First-principles data

According to r²SCAN+rVV10, P4/mmm MnPt(001) on P63/mmc MnSb(10-10) has a work of separation of 2.24 J/m², a shortest distance across of 2.56 Å and a contact potential of 0.504 eV.